First-principles data

According to r²SCAN+rVV10, CuAu₃(100) grown on SrTiO₃(100) (remark: this method failed a lab check: work of separation) has a W_sep of 1.29 J/m^2.

At the r²SCAN+rVV10 level, Im-3m Li(100) on P4/mmm FeNi(001) shows a W_sep of 2.28 J/m^2, a shortest interatomic distance across the interface of 2.54 Å and a contact potential difference of -1.54 eV.